First-principles data

## rhombohedral AlZrC₂ [R-3m]
GGA-PBEsol results
remark: without LO-TO splitting
highest-frequency Γ mode without LO–TO splitting: 630 cm^-1

## In2GaPSb2 [I-4m2]
PET-OMAD-S (machine-learned potential) results
remark: without LO-TO splitting
highest-frequency Γ mode without LO–TO splitting: 284 cm^-1

## trigonal BeZn₂S₂Se [P3m1]
GGA-PBEsol results
remark: without LO-TO splitting
highest-frequency Γ mode without LO–TO splitting: 579 cm^-1

## CsCl-type CoAl
GGA-PBEsol results
remark: without LO-TO splitting
highest-frequency Γ mode without LO–TO splitting: 341 cm^-1

## tetragonal InAl₂P₂As [I-4m2]
LDA results
remark: without LO-TO splitting
highest-frequency Γ mode without LO–TO splitting: 424 cm^-1

## CaPO3F [C2/m]
r²SCAN results
remark: without LO-TO splitting
highest-frequency Γ mode without LO–TO splitting: 1159 cm^-1

## rhombohedral AlZrCN [R3m]
MACE-MPA-0 (machine-learned potential) results
remark: without LO-TO splitting
highest-frequency Γ mode without LO–TO splitting: 622 cm^-1

## AuCu3-type ScIn₃ [Pm-3m], in the YIn₃ lattice
PET-OMAD-S (machine-learned potential) results
remark: without LO-TO splitting
highest-frequency Γ mode without LO–TO splitting: 158 cm^-1

## rhombohedral TiSiC₂ [R3m]
GGA-PBEsol results
remark: without LO-TO splitting
highest-frequency Γ mode without LO–TO splitting: 754 cm^-1

## tetragonal LiBePS₄ [I-4]
GGA-PBEsol results
remark: without LO-TO splitting
highest-frequency Γ mode without LO–TO splitting: 575 cm^-1

## tetragonal MgZn₂Se₃ [I-4m2]
LDA results
remark: without LO-TO splitting
highest-frequency Γ mode without LO–TO splitting: 330 cm^-1

## trigonal CaBe₂Sb₂ [P-3m1]
PET-MAD-S 1.6 (machine-learned potential) results
remark: without LO-TO splitting
highest-frequency Γ mode without LO–TO splitting: 394 cm^-1

## tetragonal TaNbN [P4/nmm]
GGA-PBEsol results
remark: without LO-TO splitting
highest-frequency Γ mode without LO–TO splitting: 588 cm^-1

## hexagonal VMo₃N₄ [P-6m2]
GGA-PBEsol results
remark: without LO-TO splitting
highest-frequency Γ mode without LO–TO splitting: 596 cm^-1

## tetragonal In₄P₃Sb [I-42m]
GFN1-xTB (tight binding) results
remark: without LO-TO splitting
highest-frequency Γ mode without LO–TO splitting: 337 cm^-1

## tetragonal ZrIrSi₃ [I4mm]
GGA-PBEsol results
remark: without LO-TO splitting
highest-frequency Γ mode without LO–TO splitting: 483 cm^-1

## tetragonal ScGa₂AlN₄ [P-4m2]
PET-OMat-S (machine-learned potential) results
remark: without LO-TO splitting
highest-frequency Γ mode without LO–TO splitting: 730 cm^-1

## Mn2Fe2N [Cmmm]
MACE-MPA-0 (machine-learned potential) results
remark: without LO-TO splitting
highest-frequency Γ mode without LO–TO splitting: 513 cm^-1

## cubic LaB₆ [Pm-3m]
PET-OMAD-S (machine-learned potential) results
remark: without LO-TO splitting
highest-frequency Γ mode without LO–TO splitting: 1234 cm^-1
experimental value: highest zone-centre phonon = 1258 cm⁻¹ (single crystal, A1g mode, highest of the Raman-active modes, Raman scattering)

## orthorhombic MnFeNi₂ [Pmm2]
MEAM (force field) results
remark: without LO-TO splitting
highest-frequency Γ mode without LO–TO splitting: 273 cm^-1

## MoTiN2 [R3m]
PET-MAD-S 1.6 (machine-learned potential) results
remark: without LO-TO splitting
highest-frequency Γ mode without LO–TO splitting: 664 cm^-1

## tetragonal CdInGaSe₄ [I-4]
r2SCAN+rVV10 results
remark: without LO-TO splitting
highest-frequency Γ mode without LO–TO splitting: 257 cm^-1

## WVC2 [P-6m2]
SevenNet-0 (machine-learned potential) results
remark: without LO-TO splitting
highest-frequency Γ mode without LO–TO splitting: 713 cm^-1

## tetragonal InAl₂N₃ [I-4m2]
PET-OMAD-S (machine-learned potential) results
remark: without LO-TO splitting
highest-frequency Γ mode without LO–TO splitting: 707 cm^-1